Calculated properties

CuInAl4S8 (space group R3m) / r2SCAN / mean on-site interatomic force constant (IFC) for Cu: 68 N/m / mean on-site interatomic force constant (IFC) for In: 167 N/m / mean on-site interatomic force constant (IFC) for Al: 141 N/m / mean on-site interatomic force constant (IFC) for S: 153 N/m
NbS4 (space group C2/c), P on S's site, site 8f at 0.25 0.44 0.56 / r²SCAN+rVV10 with HSE06 band edges / acceptor ionization energy (-/0): 0.68 eV / acceptor level (-/0) below Ec: 0.93 eV
Mn2GeS4 (space group I-42m) / PBEsol (remark: doubtful) / directional harmonic mean hole mass ⟨1/mh*⟩⁻¹: 1.650 m_e
TiO2 (112) (I41/amd) with an orthorhombic ZrGeTe4 (010) overlayer / r²SCAN+rVV10 with HSE06 band edges / ΔEv (ZrGeTe4 relative to TiO2): 3.26 eV / ΔEc (ZrGeTe4 relative to TiO2): 0.304 eV
kappa-Zr9Mo4Ni / r2SCAN / modulus of elasticity in shear: 39 GPa / Young's modulus E: 106 GPa
RbNa11Rh6F36 (space group P3) / HSE06 / calculated band gap: 2.34 eV
K2NpBr4Cl2 (space group C2/m) / r²SCAN+U / Np local moment: 2.90 Bohr magnetons
Hf2TiPd4As4 (space group Pm) / r2SCAN / N(EF): 0.12 per eV per atom
C11H7Co2N3O7 (space group P-1) / r²SCAN+rVV10 / electron density-of-states effective mass: 10 m_e / effective density of states in the conduction band at 300 K: 8.4e+20 cm^-3 / E(next same-spin CB) − E(lowest CB): 0.04 eV / opposite-spin CB edge relative to the overall CB minimum: 0.05 eV / hole DOS effective mass: 11 m_e / Nv at 300 K: 8.6e+20 cm^-3
fresnoite (Ba2TiSi2O8), O vacancy, site 2a at 0 0 0.78 / r²SCAN with HSE06 band edges (remark: further charges may be stable) / zero-phonon transition energy for hole capture by the q = +1 defect: 3.96 eV / reorganization energy for hole capture by the q = +1 defect: 0.82 eV / average phonon energy for hole capture in charge state +1: 91 meV / lower-bound estimate of the Huang–Rhys parameter S for hole trapping in charge state +1: 9.1 / classical hole capture barrier from the configuration coordinate diagram (initial charge +1): 3.00 eV / PL peak position for radiative hole capture by the +1 charge state: 3.14 eV
AgNi2S3 (space group P-3m1) / r2SCAN / bulk resistivity times mean free path along the axis where the product is largest: 744 ×10⁻¹⁶ Ω m²
Mg4VO5 (space group C2/m), temperature: 300 / r2SCAN / fractional four-phonon contribution to the inverse lifetime of heat-carrying phonons at 300 K from Boltzmann transport theory at the r2SCAN level: 6.6 % / phonon MFP at 50% of cumulative κL at 300 K from the Boltzmann transport equation with r2SCAN: 43.9 nm
ordered Hf2Ge0.5Si0.5 (space group I422), neutral Hf vacancy, 24-atom cell, from the pure elements / TPSS (remark: doubtful: it includes the strain energy of another functional's geometry) / defect formation energy: 4.56 eV
Sr4P2Te (space group Fd-3m) / r²SCAN+rVV10 shifted to the HSE06 gap / refractive index in the long-wavelength limit: 2.24 / electronic part of the relative permittivity (εel): 5.02 / refractive index n (λ = 589 nm): 2.47 / direct optical absorption onset E_onset at 1 μm⁻¹: 2.81 eV / calculated offset of the absorption onset above the band gap: 0.72 eV / direct optical absorption onset E_onset at 10 μm⁻¹: 2.99 eV
BaSr2RuSb2O6 (space group P3m1), +3% biaxial strain in the (0001) plane / PBEsol+DMFT / largest long-lived d-shell local moment in the paramagnetic state: 0.038 Bohr magnetons / largest instantaneous d-electron local moment: 0.993 Bohr magnetons / quasiparticle mass renormalisation: 1.034
Y5Rh2Au (space group I4/mcm) / r2SCAN / partial DOS of Y 4d states at EF per eV and Y atom: 0.69 / partial DOS of Rh 4d states at EF per eV and Rh atom: 0.19 / partial DOS of Au 5d states at EF per eV and Au atom: 0.060
hexagonal GaN, B on the Ga site next to Fe on the Ga site / HSE06 (remark: shallow levels aren't counted) / highest thermodynamically stable charge state: 1 e / minimum stable charge: -1 e
Sc4C2Sb (space group Cmcm) / r2SCAN / volume per atom: 17.2 Å³ per atom
trigonal CaMg2Bi2 (0001) with a cubic InSb (111)A overlayer / r²SCAN+rVV10 with HSE06 band edges / ΔEv (InSb relative to CaMg2Bi2): -0.720 eV / ΔEc (InSb relative to CaMg2Bi2): -1.20 eV
Ta2VW3 (space group P4/mmm) / r2SCAN / free-carrier plasma frequency: 7.11 eV / square root of the mean-square Fermi velocity: 6.15 ×10⁵ m/s / ρ·λ: 6.86 ×10⁻¹⁶ Ω m² / ωp,min: 6.32 eV / maximum Drude plasma frequency: 7.48 eV / figure of merit ρλ along the optimal transport axis: 6.15 ×10⁻¹⁶ Ω m²
Ag2ZrF6 (space group P21/c) / r2SCAN / elastic tensor component C11: 25.1 GPa / elastic tensor component C12: 19.6 GPa / elastic tensor component C13: 13.8 GPa / elastic tensor component C22: 28.8 GPa / elastic tensor component C23: 17.8 GPa / elastic tensor component C33: 20.4 GPa
TiV4Mo3 (space group P4/mmm) / r2SCAN (remark: metallic, and in good metals electrons carry most of the heat) / B/G ratio: 4.29 / compressional wave velocity: 5.66 km s⁻¹ / transverse speed of sound: 2.39 km s⁻¹ / average sound velocity: 2.70 km s⁻¹ / Debye temperature θD: 330 K / minimum lattice thermal conductivity κ_min: 0.98 W m⁻¹ K⁻¹
NiPt (space group C2/m) / r2SCAN / volumetric mass density: 16 g/cc
Ba2Zn3Al (space group Cm) / PBEsol+D3(BJ) / N(E) within ~0.2 eV of EF: 0.702 states/eV per atom